Simulation summary

r2SCAN+U predicts that Nd2Co(SO4)2(TeO3)2 (space group P-1, no. 2) has a net magnetic moment excluding 4f moments of 3 μB per formula unit and a non-4f contribution to the magnetisation of 0.11 T. derived from HSE06, and from the study of self-trapping (r2SCAN+rVV10, with the carrier's self-interaction removed), with any spin-orbit correction predicts that KSiH3S (space group C2/m) has a calculated band gap (including any spin-orbit correction) minus the self-trapped hole level depth of 2.68 eV. DFT (r2SCAN) gives Y3CrAl3Ge2 (space group P-62m, no. 189) a Cr–Al nearest-neighbor distance of 2.70 angstrom, an Al–Ge nearest-neighbor distance of 2.73 angstrom and an Y–Cr nearest-neighbor distance of 2.89 angstrom. PET-OMat-S (machine-learned potential) predicts that Ca4Sn6AlZn (space group P1) has a bulk elastic modulus of 41 GPa.